Computed values

Compound  Space group  System  Functional  Result
FeB(111) surface  Cmcm, no. 63  -  r2SCAN  hydrogen adsorption energy calculated with the r²SCAN functional -0.43 eV; CH3 adsorption energy (r2SCAN) 0.13 eV; atomic hydrogen adsorption energy minus CH3 adsorption energy from the r²SCAN meta-GGA -0.57 eV
Ir9O(001) surface  Pmmn, no. 59  slab: large  r2SCAN  hydrogen adsorption energy calculated with the r²SCAN functional -1.03 eV; CH3 adsorption energy (r2SCAN) 0.03 eV; atomic hydrogen adsorption energy minus CH3 adsorption energy from the r²SCAN meta-GGA -1.06 eV
FeCo2B  Pnma  (110) surface  r2SCAN  hydrogen adsorption energy calculated with the r²SCAN functional -0.766 eV; CO adsorption energy (r2SCAN) -1.92 eV; atomic hydrogen adsorption energy minus CO adsorption energy from the r²SCAN meta-GGA 1.15 eV
Pd4Ag4Au(301) surface  I4/mmm, no. 139  -  r2SCAN  hydrogen adsorption energy calculated with the r²SCAN functional -0.63 eV; sulfur adsorption energy calculated with the r²SCAN functional -1.576 eV; r2SCAN adsorption energy of H relative to that of S 0.95 eV
Ti5TaC5(010) surface  C2/m, no. 12  -  r2SCAN  hydrogen adsorption energy calculated with the r²SCAN functional -1.07 eV; chlorine adsorption energy calculated with the r²SCAN functional -2.31 eV; r2SCAN adsorption energy of H relative to that of Cl 1.24 eV